DFT results

Task: estimate the DFT-r2SCAN result for TaNi4Cu [F-43m].
Answer: G 108 GPa, elastic modulus 281 GPa, Poisson's ratio (μ) 0.30, mass per unit volume 11.3 g/cm³, modulus of hydrostatic compression 234 GPa and elastic anisotropy (universal index) 0.12

Q: What does DFT-r2SCAN give for the (100) surface of MnCoGa2 [P4/mmm] (ending in half a plane of Ga over MnCo)?
A: The displacement of surface gallium atoms away from the middle of the slab is -0.05 Å.

Q: What does DFT-HSE06 give for orthorhombic Ni6OF11 [Amm2, No. 38]?
A: The magnitude of the largest Ni magnetic moment within atomic spheres is 1.82 μ_B and the magnitude of the largest O magnetic moment within atomic spheres is 0.84 μ_B.

Q: What does DFT-r2SCAN give for tetragonal ZnAu [I4_1/amd, No. 141]?
A: The Re(ε) at 633 nm is -22 and the imaginary part of the relative permittivity at 633 nm is 26.

Task: estimate the DFT-r2SCAN result for tetragonal Pd3IrLa2Ge4 [P-4m2, No. 115].
Answer: imaginary part of the interband dielectric function at 3 eV 7.6 and imaginary part of the interband dielectric function at 5 eV 8.0

Q: What does r2SCAN+rVV10 give for hexagonal Al2Fe3Ge [P6_3/mmc, No. 194]?
A: The G is 78 GPa and the elastic modulus is 199 GPa.

Q: What does r2SCAN+rVV10 give for the 119Sn Mössbauer spectrum of SnS2 [I-42d]?
A: The Sn IS vs. CaSnO3 or SnO2 is 1.32 mm/s, the tin quadrupole splitting Δ is -0.08 mm/s, the main component Vzz of the EFG tensor at Sn is 1.02 ×10²¹ V/m² and the Sn quadrupolar asymmetry parameter ηQ is 0.00.

Q: What does r2SCAN+U give for triclinic FeZn2TeO6 [P1, No. 1]?
A: The hole mass along an axis tilted 3° from [110] is 8.8 m0.